Compound  Space group  Case  Functional  Nb-site substitutional solution enthalpy of Mg [eV]  Enthalpy of solution of Mg substituting for Nb at the solubility limit [eV]  Volume change per Mg atom substituting for Nb [Å^3]
Nb2N3  Pnma  dilute Mg solute  r²SCAN  -0.77  1.81  -0.4